1. CaLaCrMoO6 (space group Pc): r²SCAN+U elastic stiffness constant C46 -2.6 GPa
2. triclinic CaMn2(P2O7)2 (space group P1): r²SCAN+U elastic stiffness constant C44 30.5 GPa, elastic stiffness constant C55 28.0 GPa, elastic stiffness constant C66 39.8 GPa, elastic stiffness constant C14 -7.4 GPa, elastic stiffness constant C15 -1.9 GPa, elastic stiffness constant C16 16.5 GPa
3. triclinic C13H12Br2N4OPb (space group P-1): r²SCAN+rVV10 elastic stiffness constant C45 1.9 GPa, elastic stiffness constant C46 3.1 GPa, elastic stiffness constant C56 -3.1 GPa
4. hexagonal Sc2AsP (space group P63/mmc): DFT-r2SCAN elastic stiffness constant C11 169 GPa, elastic stiffness constant C12 54.2 GPa, elastic stiffness constant C13 59.5 GPa, elastic stiffness constant C33 190 GPa, elastic stiffness constant C44 77.6 GPa
5. Sr2IrPtAl4 (space group Amm2): DFT-r2SCAN elastic stiffness constant C44 23.9 GPa, elastic stiffness constant C55 30.2 GPa, elastic stiffness constant C66 69.1 GPa
6. Nb2VIr (space group Ama2): DFT-r2SCAN elastic stiffness constant C44 157 GPa, elastic stiffness constant C55 89.9 GPa, elastic stiffness constant C66 90.7 GPa
7. monoclinic LaTiSiO5 (space group C2/c): r²SCAN+U elastic stiffness constant C44 38.0 GPa, elastic stiffness constant C55 69.3 GPa, elastic stiffness constant C66 39.5 GPa, elastic stiffness constant C15 31.2 GPa, elastic stiffness constant C25 -1.7 GPa, elastic stiffness constant C35 -21.4 GPa
8. Sr2ZnAs (space group Amm2): r²SCAN+rVV10 elastic stiffness constant C44 23.7 GPa, elastic stiffness constant C55 29.4 GPa, elastic stiffness constant C66 41.1 GPa
9. triclinic Sr5Se7 (space group P-1): r²SCAN+rVV10 elastic stiffness constant C44 16.4 GPa, elastic stiffness constant C55 15.9 GPa, elastic stiffness constant C66 20.3 GPa, elastic stiffness constant C14 -0.2 GPa, elastic stiffness constant C15 2.3 GPa, elastic stiffness constant C16 -1.1 GPa
10. Li5AlO4 (space group Pmmn): DFT-r2SCAN elastic stiffness constant C11 168 GPa, elastic stiffness constant C12 46.6 GPa, elastic stiffness constant C13 52.4 GPa, elastic stiffness constant C22 165 GPa, elastic stiffness constant C23 48.3 GPa, elastic stiffness constant C33 160 GPa
11. MgPd8Sb2 (space group Immm): DFT-r2SCAN elastic stiffness constant C44 65.0 GPa, elastic stiffness constant C55 54.8 GPa, elastic stiffness constant C66 67.3 GPa
12. YbTaO4 (space group C2/c): DFT-r2SCAN elastic stiffness constant C11 297 GPa, elastic stiffness constant C12 92.2 GPa, elastic stiffness constant C13 160 GPa, elastic stiffness constant C22 256 GPa, elastic stiffness constant C23 94.1 GPa, elastic stiffness constant C33 297 GPa
13. CaRuIn4 (space group Pmma): DFT-r2SCAN elastic stiffness constant C11 93.1 GPa, elastic stiffness constant C12 65.0 GPa, elastic stiffness constant C13 45.8 GPa, elastic stiffness constant C22 67.5 GPa, elastic stiffness constant C23 60.4 GPa, elastic stiffness constant C33 95.4 GPa
14. SrMg2Ag2Sn2 (space group R-3m): DFT-r2SCAN elastic stiffness constant C11 111 GPa, elastic stiffness constant C12 31.9 GPa, elastic stiffness constant C13 20.2 GPa, elastic stiffness constant C33 78.0 GPa, elastic stiffness constant C44 21.5 GPa, elastic stiffness constant C14 14.0 GPa
15. orthorhombic Sr2ZnS3 (space group Pnma): DFT-r2SCAN elastic stiffness constant C44 30.0 GPa, elastic stiffness constant C55 35.3 GPa, elastic stiffness constant C66 38.6 GPa
16. monoclinic Ba4As2O (space group P21/m): r²SCAN+rVV10 elastic stiffness constant C11 46.0 GPa, elastic stiffness constant C12 14.2 GPa, elastic stiffness constant C13 21.9 GPa, elastic stiffness constant C22 42.0 GPa, elastic stiffness constant C23 13.6 GPa, elastic stiffness constant C33 73.0 GPa
17. L10 CuAu: DFT-r2SCAN elastic stiffness constant C11 174 GPa, elastic stiffness constant C12 149 GPa, elastic stiffness constant C13 153 GPa, elastic stiffness constant C33 166 GPa, elastic stiffness constant C44 66.8 GPa, elastic stiffness constant C66 38.8 GPa
18. hexagonal Ho3Rh9Sn3Si2 (space group P-62m): DFT-r2SCAN elastic stiffness constant C11 272 GPa, elastic stiffness constant C12 104 GPa, elastic stiffness constant C13 129 GPa, elastic stiffness constant C33 268 GPa, elastic stiffness constant C44 82.2 GPa
19. monoclinic CuMgScSe3 (space group P21/m): DFT-r2SCAN elastic stiffness constant C44 13.2 GPa, elastic stiffness constant C55 32.0 GPa, elastic stiffness constant C66 4.8 GPa, elastic stiffness constant C15 -1.8 GPa, elastic stiffness constant C25 -0.9 GPa, elastic stiffness constant C35 0.3 GPa
20. tetragonal Co3NiGa4 (space group P4/mmm): DFT-r2SCAN elastic stiffness constant C11 249 GPa, elastic stiffness constant C12 149 GPa, elastic stiffness constant C13 146 GPa, elastic stiffness constant C33 239 GPa, elastic stiffness constant C44 114 GPa, elastic stiffness constant C66 114 GPa
21. monoclinic Ca2Mg3Si4 (space group C2/m): DFT-r2SCAN elastic stiffness constant C11 99.5 GPa, elastic stiffness constant C12 33.5 GPa, elastic stiffness constant C13 37.6 GPa, elastic stiffness constant C22 112 GPa, elastic stiffness constant C23 25.4 GPa, elastic stiffness constant C33 117 GPa
22. monoclinic C8H11FeO5 (space group P21/m): r²SCAN+rVV10 elastic stiffness constant C46 -5.0 GPa
23. Y3CuAl3Sn2 (space group P-62m): DFT-r2SCAN elastic stiffness constant C11 121 GPa, elastic stiffness constant C12 53.8 GPa, elastic stiffness constant C13 51.6 GPa, elastic stiffness constant C33 149 GPa, elastic stiffness constant C44 67.2 GPa
24. triclinic Mn2Fe5 (space group P-1): DFT-r2SCAN elastic stiffness constant C44 104 GPa, elastic stiffness constant C55 69.3 GPa, elastic stiffness constant C66 82.0 GPa, elastic stiffness constant C14 11.4 GPa, elastic stiffness constant C15 25.6 GPa, elastic stiffness constant C16 -29.4 GPa
25. tetragonal TiMnRh2 (space group P4/mmm): DFT-r2SCAN elastic stiffness constant C11 289 GPa, elastic stiffness constant C12 165 GPa, elastic stiffness constant C13 132 GPa, elastic stiffness constant C33 277 GPa, elastic stiffness constant C44 88.8 GPa, elastic stiffness constant C66 102 GPa
26. Y5RuAu2 (space group Pbam): DFT-r2SCAN elastic stiffness constant C11 77.5 GPa, elastic stiffness constant C12 53.9 GPa, elastic stiffness constant C13 70.5 GPa, elastic stiffness constant C22 109 GPa, elastic stiffness constant C23 62.3 GPa, elastic stiffness constant C33 110 GPa
27. Ti4VZn (space group C2/m): DFT-r2SCAN elastic stiffness constant C44 55.5 GPa, elastic stiffness constant C55 66.3 GPa, elastic stiffness constant C66 87.2 GPa, elastic stiffness constant C15 -29.3 GPa, elastic stiffness constant C25 8.6 GPa, elastic stiffness constant C35 17.5 GPa
28. Ca2Mn12P7 (space group P-6): DFT-r2SCAN elastic stiffness constant C11 171 GPa, elastic stiffness constant C12 47.0 GPa, elastic stiffness constant C13 33.7 GPa, elastic stiffness constant C33 171 GPa, elastic stiffness constant C44 68.1 GPa
29. wurtz-stannite AgCd2GaSe4 (space group Pmn21): r²SCAN+rVV10 and r²SCAN elastic stiffness constant C11 77.0 GPa, elastic stiffness constant C12 48.3 GPa, elastic stiffness constant C13 41.9 GPa, elastic stiffness constant C22 76.9 GPa, elastic stiffness constant C23 42.1 GPa, elastic stiffness constant C33 91.2 GPa
30. monoclinic Sr2ZnSi (space group P21/m): DFT-r2SCAN elastic stiffness constant C46 -1.5 GPa
31. Ta6MoIr (space group I4/mmm): DFT-r2SCAN elastic stiffness constant C11 380 GPa, elastic stiffness constant C12 180 GPa, elastic stiffness constant C13 167 GPa, elastic stiffness constant C33 344 GPa, elastic stiffness constant C44 116 GPa, elastic stiffness constant C66 103 GPa
32. triclinic RbKSnSeS2 (space group P-1): r²SCAN+rVV10 elastic stiffness constant C44 12.9 GPa, elastic stiffness constant C55 3.6 GPa, elastic stiffness constant C66 5.2 GPa, elastic stiffness constant C14 2.2 GPa, elastic stiffness constant C15 -2.1 GPa, elastic stiffness constant C16 -1.8 GPa